DFT results

2H-gold was studied in r²SCAN, where its unscreened plasma energy of free electrons equals 9.10 eV, its least unscreened plasma energy over polarisations equals 9.00 eV, its lowest plasmon equals 22.31 eV, its interband onset equals 1.70 eV, its plasmonic quality −ε1/ε2 at 633 nm equals 2.8 and its sunlight absorbed by an opaque piece equals 21 %. Experiment gives Au (Fm-3m) a plasma energy of 9.1 eV (Drude model parameter).